Formula; Space group; Case; Theory; Remark; Result
ErIrGe2; Immm; (001) surface, ending in 2 Er over 2 Ge; DFT-r2SCAN; -; work function 2.5 eV
C16H38Br2N2O2; P-1, #2; -; r2SCAN+rVV10; -; "N 2p orbital occupancy per atom 2.7; DOS-weighted average of E − E_VBM over occupied N 2p states -6.03 eV; Br 4p orbital occupancy per atom 5.7; DOS-weighted average of E − E_VBM over occupied Br 4p states -0.23 eV"
GaS; C2/m, #12; at T = 300 K; r2SCAN+rVV10; -; "size of cubic forces relative to harmonic forces in per cent for classical thermal motion 17; four-phonon scattering as a percentage of all scattering of heat-carrying phonons 9; percentage of κ_lat carried by phonon coherences 1"
Ba3W2O9; R-3m; O vacancy, site 18h at 0.16 0.84 0.56; r2SCAN with HSE06 band edges; "further charges may be stable; By its imaginary polar vibration the perfect crystal would distort at 0 K, and these numbers are for the undistorted form"; "number of unpaired spins in charge state +2 0.00; number of unpaired spins in charge state +1 1; number of unpaired spins in charge state 0 0.00"